{"formula": "NdRhIn₂", "sg": "Cmcm, No. 63", "xc": "r2SCAN meta-GGA", "remark": "4f moments left out", "net magnetization [Bohr magnetons per atom]": 0.0}